Au2InGeTe4 in I-4 by r²SCAN+rVV10 => Ge quadrupolar coupling magnitude 1.95 MHz, highest nuclear quadrupole resonance frequency of germanium 0.325 MHz, EFG tensor eigenvalue Vzz for Te -18.8 ×10²¹ V/m², ηQ(Te) 0.92
CsNdNb2O7 in P4/mmm, No. 123 by r²SCAN => Nb quadrupolar coupling magnitude 54.0 MHz, highest nuclear quadrupole resonance frequency of niobium 9.00 MHz
VCrIr6 in P-6m2, No. 187 by r²SCAN => Cr quadrupolar coupling magnitude 2.96 MHz, highest nuclear quadrupole resonance frequency of chromium 1.48 MHz
CaLa2BiO6 in R3, No. 146 by r²SCAN => Bi quadrupolar coupling magnitude 32.1 MHz, highest nuclear quadrupole resonance frequency of bismuth 5.36 MHz